Simulation summary

- Li₅NBr₂ in Immm, no. 71: PBEsol+D3(BJ) volume of the conventional unit cell (Z = 2) 260.9 Å³
- W₂ZrTiSi₂ in I4mm, no. 107: DFT (r2SCAN) volume of the conventional unit cell (12 atoms) 198.2 Å³
- NaBaHfNbO6 in F-43m: SevenNet-l3i5+D3(BJ) (machine-learned potential) volume of the conventional unit cell (40 atoms) 548.2 Å³, volume per atom 13.71 Å³
- GaInO₃ in P6₃/mmc, no. 194: DFT-PBEsol volume of the conventional unit cell (10 atoms) 115.5 Å³
- GaTiPt in P6₃/mmc, no. 194: DFT (r2SCAN) volume of the conventional unit cell 92.01 Å³, number of atoms in the cell 6, volume per atom 15.34 Å³
- B20 NiSi in P213: DFT (LDA) volume of the conventional unit cell 87.31 Å³, number of formula units Z 4, volume per atom 10.91 Å³
- CsMg4As3 in P4/mmm: DFT (LDA) volume of the conventional unit cell (8 atoms) 204.4 Å³
- Pd₄ZrHf in Cmmm, no. 65: TM volume of the conventional unit cell 200.8 Å³, number of atoms in the cell 12, volume per atom 16.73 Å³
- Al₂Zn₉La in I4₁/amd, no. 141: DFT (LDA) volume of the conventional unit cell (48 atoms) 736.8 Å³
- wurtzite GaN in P63mc: DFT (r2SCAN) volume of the conventional unit cell (4 atoms) 45.68 Å³, volume per atom 11.42 Å³
- Hg₃S₂Se in I4̄m2, no. 119: DFT-PBEsol volume of the conventional unit cell (Z = 2) 319.9 Å³
- InGaAl2O6 in R3: PBEsol+D3(BJ) volume of the conventional unit cell (hexagonal axes) 289.6 Å³, number of formula units Z 3